Simulation summary

We ran r2SCAN with HSE06's shift on non-crystalline Ge0.08As0.26Se0.66 (remark: a learned potential made the glass; this method failed a lab check: Tauc gap, between like materials) and found that its theoretical Tauc gap energy E_T is 1.732 eV. When amorphous Hf70Ta16Si14 oxide is calculated with r2SCAN with HSE06's shift (remark: a learned potential made the glass), the theoretical Tauc gap energy E_T is 5.086 eV and the n at 633 nm is 2.016. When non-crystalline Ti0.6Al0.16Te0.24O1.92 is calculated with r2SCAN with HSE06's shift (remark: a learned potential made the glass), the theoretical Tauc gap energy E_T is 3.721 eV and the n at 633 nm is 2.237. When non-crystalline AlSiYOxNy (Al:Si:Y = 36:34:30, O:N = 89:11) is calculated with r2SCAN with HSE06's shift (remark: a learned potential made the glass), the theoretical Tauc gap energy E_T is 5.280 eV and the n at 633 nm is 1.756.